Simulation summary

Formula; Symmetry; Method; Colour CIELAB (L*); Colour CIELAB (a*); Colour CIELAB (b*); Colour CIELAB (C*)
Sc2Mg3Au2Zn; P-4m2; r²SCAN; 72; 6; 7; 9
dysprosium trihydride; P-3c1; r²SCAN; 58; 1; -5; 5
titanium diselenide; R-3m; r2SCAN+rVV10; 62; 19; 8; 21
Ca2Ir2Sn2B; C2/m; r²SCAN; 71; 5; -4; 6
CaMg3Cu2; P6/mmm; r²SCAN; 91; -3; 5; 6
NiAs-type vanadium phosphide; P63/mmc; r²SCAN; 75; 3; 3; 4
Sc3CuSi3; C2/m; r²SCAN; 75; -1; 0.00; 1
Sc2Pt2In3Ge; Cm; r²SCAN; 78; 1; 2; 2
SrRh2Ga2B; P4/mmm; r²SCAN; 69; -3; -4; 5
Y5MgRh6; Immm; r²SCAN; 75; 3; 17; 17
Y2SnSi2; P4/mbm; r²SCAN; 79; 2; 5; 5
CaCu3Rh4O12; Im-3; r²SCAN; 64; 1; 4; 4